Formula, Symmetry, Theory, Result
monoclinic C8H17B10NO, "P21, No. 4", r2SCAN+rVV10 shifted to the HSE06 gap, refractive index at 589 nm for light polarized nearly perpendicular to the ab plane 1.69; refractive index along the b axis at 589 nm 1.78; RI at 589 nm (vibration direction 5° from a) 1.80
monoclinic C7H5Cl2O2Re, "P21/m, No. 11", r2SCAN+rVV10 shifted to the HSE06 gap, RI at 589 nm (vibration direction 15° from a) 1.89; refractive index along the b axis at 589 nm 2.02; refractive index n for 589 nm light polarised at 31° to the c axis 2.05